DFT (PBEsol) predicts that the silver bismuth oxide Ag5BiO5 (C2/m, No. 12) has a unit cell volume (Z = 2) of 312.4 Å³.
rev-vdW-DF2 gives FeZnTe2 (P-4m2) a unit cell volume of 99.43 Å³ and a number of atoms in the cell of 4.
DFT-LDA gives the lithium oxide Li2O (P4_2/mnm, No. 136) a unit cell volume (Z = 2) of 54.28 Å³.
HSE06 hybrid DFT gives Rb2CuSbSe4 (I-4, No. 82) a unit cell volume of 516.5 Å³ and a number of atoms in the cell of 16.
r²SCAN+rVV10 gives the titanium tin selenide TiSnSe4 (P-3m1, No. 164) a unit cell volume of 146.2 Å³ and a number of atoms in the cell of 6.
DFT-LDA gives BaIn4Ge3 (P4/mmm) a unit cell volume of 203.9 Å³ and a number of atoms in the cell of 8.
DFT (PBEsol) gives Na3AsS4 (Pmn21) a unit cell volume (16 atoms) of 430.1 Å³.
PET-MAD-S 1.6 (machine-learned potential) predicts that the cadmium tin bismuth antimonide Cd2Sn2BiSb3 (C2, No. 5) has a unit cell volume (Z = 2) of 570.4 Å³.
r2SCAN meta-GGA gives the scandium tungsten fluoride ScWF6 (Fm-3m, No. 225) a unit cell volume (32 atoms) of 537.3 Å³.
HSE06 hybrid DFT predicts that Sc2TeS2 (Immm, No. 71) has a unit cell volume (10 atoms) of 251.3 Å³.
r²SCAN+rVV10 gives Y5InTe4 (I4/m) a unit cell volume of 585.0 Å³ and a number of atoms in the cell of 20.
r²SCAN+rVV10 predicts that SnSiO4 (Pbcn, No. 60) has a unit cell volume of 232.8 Å³ and a number of atoms in the cell of 24.
MACE-MPA-0 (machine-learned potential) gives In2B6N5P3 (P3m1, No. 156) a unit cell volume of 164.7 Å³ and a number of formula units Z of 1.
r²SCAN+U gives Cs2KNpCl6 (R-3m) a unit cell volume (hexagonal axes) of 1116 Å³ and a number of atoms in the cell of 30.
DFT (PBEsol) gives the cerium cobalt antimonide CeCoSb2 (P4/nmm, No. 129) a unit cell volume (Z = 2) of 174.3 Å³.
MACE-MPA-0 (machine-learned potential) predicts that the Ta-Ni-Co-Cu compound TaNiCoCu3 (R3m, No. 160) has a unit cell volume (hexagonal axes, Z = 3) of 222.9 Å³.